compound, symmetry, case, method, remark, result
hafnium tetraiodide, C2/c, "niobium dopant on a hafnium site, in the growth that favours it most", r2SCAN+rVV10 with HSE06 band edges, further charges may be stable, E_form at the VBM (q = +1) 0.66 eV; E_form at the VBM (q = 0) 1.62 eV; E_form at the VBM (q = -1) 3.58 eV; E_form at the VBM (q = -2) 6.60 eV
molybdenum ditelluride, P-6m2, "tantalum dopant on a molybdenum site, site 2h at 1/3 2/3 0.32, in the growth that favours it most", r2SCAN+rVV10 with HSE06 band edges, -, E_form at the VBM (q = +1) 0.53 eV; E_form at the VBM (q = 0) 0.32 eV; E_form at the VBM (q = -1) 0.65 eV
Ga2TeS4, I4/m, "Te vacancy, in the growth that favours it most", r2SCAN+rVV10 with HSE06 band edges, further charges may be stable, E_form at the VBM (q = +2) 2.90 eV; E_form at the VBM (q = 0) 2.25 eV; E_form at the VBM (q = -2) 3.03 eV
BaGeOF4, Pbcm, "Cl on O's site, in the growth that favours it most", r2SCAN with HSE06 band edges, -, E_form at the VBM (q = 0) 4.02 eV; E_form at the VBM (q = -1) 8.36 eV